Computed values

crystal, space group, method, result
Ni₂Er₅Te₂, Cmcm, DFT (r2SCAN), average Bader volume per Er atom 19.3 Å^3; average Bader volume per Ni atom 22.1 Å^3; average Bader volume per Te atom 38.0 Å^3
Sr2AgHg, Amm2, DFT (r2SCAN), Drude plasma energy ħΩ_p 3.78 eV; rms electron group velocity at EF 5.19 ×10⁵ m/s; ρλ 20.2 ×10⁻¹⁶ Ω m²; plasma frequency along the direction where it is lowest 3.38 eV; maximum plasma energy ħω_p 4.29 eV; electrical resistivity times electron mean free path (ρ·λ) for transport along the best axis 17.2 ×10⁻¹⁶ Ω m²
AlNa₃S₃, P2₁/c, DFT (r2SCAN), E_f -1.40 eV per atom
Ga₂Hf₂Sc, P4/mbm, DFT (r2SCAN), magnetization 0.13 T; DOS spin polarization at EF 39 %